Simulation summary

HfV₂B₆ (R3̄m, No. 166) / PET-OMAD-S (machine-learned potential) / transverse speed of sound in a polycrystal: 5.421 km/s / elastic Debye temperature: 871.5 K
layered LiRhO₂ (R3̄m, No. 166), -3% biaxial strain in the (0001) plane / GGA-PBEsol / transverse speed of sound in a polycrystal: 2.870 km/s / elastic Debye temperature: 460.4 K
B₂AsSb (P4̄m2, No. 115), +1.2% biaxial strain in the (001) plane / GGA-PBEsol / transverse speed of sound in a polycrystal: 4.194 km/s / elastic Debye temperature: 545.5 K
Be4Te3S (P-43m) / PET-OMAD-S (machine-learned potential) / transverse speed of sound in a polycrystal: 2.983 km/s / elastic Debye temperature: 362.6 K